First-principles data

Crystal & Symmetry & Method & Result \\
\hline
Ba$_{2}$UNiO$_{6}$ & Fm$\bar{3}$m & r²SCAN & cell volume V 578.3 Å³; number of formula units Z 4 \\
SrMg$_{2}$P$_{2}$ & P$\bar{3}$m1 & r²SCAN & cell volume 116.1 Å³; number of formula units Z 1 \\
Ba2SrTi2O7 & Cmmm & SevenNet-0 (machine-learned potential) & unit-cell volume 683.0 Å³; number of atoms in the cell 48 \\
Mo$_{2}$AsTe$_{4}$ & P$\bar{3}$m1 & r2SCAN+rVV10 & unit cell volume (Z = 2) 359.0 Å³ \\
BaFe$_{4}$O$_{7}$ & P6$_{3}$/m & r²SCAN & conventional cell volume (24 atoms) 314.9 Å³; volume per atom 13.12 Å³ \\
FeCoPtNi & Pmm2 & GGA-PBEsol & unit cell volume 47.75 Å³; number of atoms in the cell 4 \\
Sc$_{3}$Ga$_{2}$AlN$_{6}$ & Cm & SevenNet-l3i5+D3(BJ) (machine-learned potential) & unit cell volume 247.0 Å³; number of formula units Z 2 \\
AgAuSn8 & C222 & GGA-PBEsol & unit cell volume 498.7 Å³; number of formula units Z 2 \\
YCuTe$_{2}$ & P3m1 & r²SCAN & unit cell volume 112.9 Å³; number of atoms in the cell 4; volume per atom 28.23 Å³ \\
TlSbF$_{8}$ & P$\bar{1}$ & optB86b-vdW & unit cell volume (10 atoms) 143.3 Å³; volume per atom 14.33 Å³ \\
CdZnS2 & R3m & GGA-PBE & unit cell volume (hexagonal axes) 275.6 Å³; number of atoms in the cell 12; volume per atom 22.97 Å³ \\
SSeSn$_4$Te$_2$ & No. 12 & SevenNet-0 (machine-learned potential) & volume of the conventional unit cell (16 atoms) 470.4 Å³ \\
Sn$_{3}$HfO$_{8}$ & C2/m & GGA-PBE & conventional cell volume (Z = 2) 303.7 Å³ \\
MgHgZn3Te5 & R3m & GGA-PBEsol & conventional cell volume (hexagonal axes) 907.8 Å³; number of atoms in the cell 30 \\
MgCd$_{4}$Te$_{3}$S$_{2}$ & Cm & PET-OMat-S (machine-learned potential) & unit cell volume (20 atoms) 629.0 Å³; volume per atom 31.45 Å³ \\
Na$_{2}$BF$_{5}$ & I4$_{1}$/amd & vdW-DF-cx & unit cell volume 446.0 Å³; number of formula units Z 4 \\
In$_{6}$P$_{5}$As & Cm & GGA-PBEsol & unit cell volume (24 atoms) 620.1 Å³ \\
Heusler ScPd$_{2}$Al & - & GGA-PBEsol & unit cell volume (16 atoms) 250.9 Å³ \\
MgHfPd$_{2}$ & Fm$\bar{3}$m & GGA-PBEsol & unit cell volume 267.3 Å³; number of atoms in the cell 16 \\
MgSn3PbSe5 & Cm & r²SCAN & cell volume V (Z = 2) 535.1 Å³ \\
Cr$_{2}$AlB$_{2}$ & Cmmm & HSE & unit cell volume 91.38 Å³; number of formula units Z 2; volume per atom 9.138 Å³ \\
TiTaC & P$\bar{3}$m1 & r²SCAN & unit cell volume 81.06 Å³; number of atoms in the cell 6 \\
WB$_{2}$O$_{5}$ & P2$_{1}$/c & r²SCAN & unit cell volume (Z = 4) 256.3 Å³; volume per atom 8.010 Å³ \\
YLiTi$_{2}$O$_{6}$ & Pmn2$_{1}$ & PW91 & cell volume V 220.1 Å³; number of atoms in the cell 20 \\